DFT results

Compound & Space group & Case & Theory & Remark & ⟨ε$_⊥$⟩ [%] \\
\hline
CdZnTe2 & P-4m2 & +3% uniaxial strain along [110] & hybrid DFT (HSE06) & - & -1.087 \\
hexagonal LaPdSi & P$\bar{6}$m2 & -2.4% strain applied along the [1$\bar{1}$00] axis & DFT (r2SCAN) & - & 0.983 \\
VSe & P63/mmc & +1.6% uniaxial strain along [1-100] & DFT (r2SCAN) & not the ground state & -0.456 \\
layered lithium chromite & - & -1.6% strain applied along the [0001] axis & DFT (PBEsol) & not the ground state & 0.234 \\
tetragonal GeS$_2$ (germanium(IV) sulfide) & I$\bar{4}$2d & +1.2% strain applied along the [110] axis & DFT (r2SCAN) & - & -0.291 \\
MnFe3 & R-3m & +2.4% uniaxial strain along [0001] & DFT (PBEsol) & - & -0.595 \\
Nb4Ni4SiGe3 & I4mm & -0.75% uniaxial strain along [110] & DFT (r2SCAN) & - & 0.262 \\
ZnSnBi2 & I-42d & -0.75% uniaxial strain along [001] & DFT (r2SCAN) & - & 0.267 \\